First-principles data

BeLi2F4 (Fd-3m); DFT (PBEsol); cell volume (Z = 8): 465.9 Å³
AgGaKFrCl6 (F-43m); HSE06 hybrid DFT; unit cell volume: 1092 Å³; number of formula units Z: 4
ZnHgCd2Se4 (P-4m2); DFT (PBEsol); conventional cell volume: 214.0 Å³; number of formula units Z: 1
Sn2InCuO6 (R3); BEEF-vdW; unit-cell volume (hexagonal axes): 392.6 Å³; number of formula units Z: 3